Calculated properties

crystal  space group  theory  remark  result
Au2Cu3Al5  C2/m  EAM (force field)  doubtful: it relaxed to a cell whose proportions differ from the given one's by over 8%  unit cell volume 333.7 Å³; number of formula units Z 2
O1-NiO2  P-3m1  r²SCAN+U  -  cell volume V (Z = 1) 30.81 Å³; volume per atom 10.27 Å³
Zr2Co2Sn  P4/mbm  r2SCAN  -  cell volume 167.6 Å³; number of atoms in the cell 10
Ti3Ni2Ga  P4/mmm  LDA  -  volume of the unit cell (Z = 1) 80.05 Å³; volume per atom 13.34 Å³
SnPb2O4  P1  rVV10  -  volume of the unit cell (14 atoms) 257.5 Å³
Mn2IrS6  P-1  r²SCAN+rVV10  -  unit cell volume 334.1 Å³; number of formula units Z 2; volume per atom 18.56 Å³
Cs2Rb2KNaAs2  P3m1  HSE06  -  unit-cell volume 327.0 Å³; number of formula units Z 1; volume per atom 40.87 Å³
hcp Hf  -  PBE  -  volume of the conventional unit cell (2 atoms) 45.24 Å³
VFe4AlSi2  R3m  CHGNet 0.3.0 (machine-learned potential)  -  unit cell volume (hexagonal axes) 532.5 Å³; number of formula units Z 6
Zn5Se4Te  I-4m2  HSE06  -  unit cell volume 485.5 Å³; number of formula units Z 2; volume per atom 24.27 Å³
ZnAlBTe4  I-4  HSE06  -  unit cell volume 396.9 Å³; number of formula units Z 2
BaBiCuS3  P4/nmm  PBE  -  unit cell volume 293.2 Å³; number of atoms in the cell 12